First-principles data

AlZr (R-3m); r²SCAN; cell volume V (hexagonal axes, Z = 30) 1145 Å³
LaAg<sub>4</sub>Ba (F-43m); AM05; unit-cell volume 560.9 Å³; number of formula units Z 4; volume per atom 23.37 Å³
Zn<sub>4</sub>MgTe<sub>5</sub> (I-4); r2SCAN+rVV10; cell volume 583.8 Å³; number of formula units Z 2
B<sub>2</sub>AlAsSb<sub>2</sub> (P3m1); PBE+D3(BJ); volume of the unit cell 117.0 Å³; number of atoms in the cell 6; volume per atom 19.50 Å³
BiYBa<sub>4</sub>O<sub>8</sub> (Cmmm); SevenNet-0 (machine-learned potential); cell volume (28 atoms) 520.1 Å³
SiO<sub>2</sub> (P6<sub>2</sub>22); GGA-PBEsol; conventional cell volume 124.7 Å³; number of formula units Z 3
PtS<sub>2</sub> (P-3m1); vdW-DF-cx; cell volume V (3 atoms) 52.68 Å³
MgCu<sub>2</sub>GeTe<sub>4</sub> (I-42m); HSE; volume of the conventional unit cell (16 atoms) 458.6 Å³; volume per atom 28.66 Å³
Hf2SiGeO8 (Cmmm); r²SCAN; volume of the unit cell 252.8 Å³; number of formula units Z 2; volume per atom 10.53 Å³
Ag<sub>3</sub>RbS<sub>2</sub> (C2/m); r²SCAN; unit cell volume 557.5 Å³; number of formula units Z 4; volume per atom 23.23 Å³
Cd<sub>6</sub>Hg<sub>2</sub>S<sub>7</sub>Se (P3m1); MACE-MPA-0 (machine-learned potential); cell volume V 431.8 Å³; number of formula units Z 1; volume per atom 26.99 Å³
ordered Hf<sub>0.5</sub>Zr<sub>0.5</sub>V<sub>2</sub> (F-43m); GGA-PBEsol; unit cell volume (24 atoms) 378.7 Å³
ordered RuGa<sub>0.5</sub>Al<sub>0.5</sub> (Fm-3m); TPSS; volume of the conventional unit cell 215.6 Å³; number of atoms in the cell 16
Cs2Hg3Sn2S8 (P-1); optB88-vdW; cell volume V 457.4 Å³; number of atoms in the cell 15
In<sub>4</sub>PdNi<sub>3</sub> (Im-3m); PET-OMAD-S (machine-learned potential); volume of the conventional unit cell (16 atoms) 249.3 Å³
C9H12F9OP (R3c); r2SCAN+rVV10; unit cell volume (hexagonal axes) 1853 Å³; number of formula units Z 6; volume per atom 9.650 Å³
TiZrNTe2 (R3m); LDA; unit-cell volume (hexagonal axes) 291.5 Å³; number of atoms in the cell 15
YScMg (I4mm); r²SCAN; unit cell volume 160.5 Å³; number of formula units Z 2
Li2MgSiTe4 (I-42m); r2SCAN+rVV10; volume of the unit cell 477.3 Å³; number of atoms in the cell 16; volume per atom 29.83 Å³
ScCoTeSe (P3m1); GGA-PBEsol; unit cell volume 75.43 Å³; number of formula units Z 1; volume per atom 18.86 Å³
Ru<sub>2</sub>CaSr<sub>3</sub>O<sub>9</sub> (P2<sub>1</sub>/c); r²SCAN; unit cell volume 787.2 Å³; number of atoms in the cell 60; volume per atom 13.12 Å³
Ni<sub>3</sub>CuTe<sub>8</sub> (P-3m1); LDA; unit cell volume (Z = 1) 257.6 Å³
W<sub>2</sub>ZnSrO<sub>8</sub> (I-4); r2SCAN+rVV10; unit cell volume (24 atoms) 300.4 Å³
K4ZnAsP (R3m, No. 160); GGA-PBEsol; volume of the conventional unit cell (hexagonal axes, 21 atoms) 721.0 Å³